Calculated properties

Compound & Case & Method & Remark & Photoluminescence linewidth at 300 K for recombination of a valence-band hole with the defect in charge state +1 [eV] \\
\hline
spinel MgY$_{2}$S$_{4}$ & sulfur vacancy & r2SCAN with HSE06 band edges & further charges may be stable & 0.52 \\